[GGA-PBE] WP [P-6m2]: unit cell volume = 29.31 Å³, number of atoms in the cell = 2, volume per atom = 14.66 Å³
[r2SCAN+U] FeF3 [C222_1]: conventional cell volume = 232.8 Å³, number of atoms in the cell = 16, volume per atom = 14.55 Å³
[LDA] ScRuRhGa [F-43m]: cell volume = 226.4 Å³, number of formula units Z = 4
[SevenNet-l3i5 (machine-learned potential)] SiGe [C2]: volume of the unit cell = 439.5 Å³, number of formula units Z = 10, volume per atom = 21.98 Å³
[r²SCAN] CdSnHg2Se4 [Pmn2_1]: unit cell volume (16 atoms) = 498.8 Å³, volume per atom = 31.17 Å³
[PW91] AuInSi [I4mm]: volume of the conventional unit cell (6 atoms) = 123.4 Å³
[OFR2] BaPt2As [I-42d]: cell volume V (16 atoms) = 433.5 Å³
[SevenNet-0 (machine-learned potential)] Zn2SiO4 [Pbam]: volume of the unit cell (14 atoms) = 133.2 Å³
[r²SCAN] PdNiGe2 [P2_1/m]: cell volume (8 atoms) = 118.0 Å³
[vdW-DF-cx] BN [R3m]: cell volume V (hexagonal axes) = 178.2 Å³, number of formula units Z = 15
[r2SCAN+D3(BJ)-ATM] C2H6Hg [P2_1/c]: unit cell volume (18 atoms) = 194.8 Å³
[r²SCAN] Ti2Pd3 [C2/m]: unit cell volume = 153.0 Å³, number of atoms in the cell = 10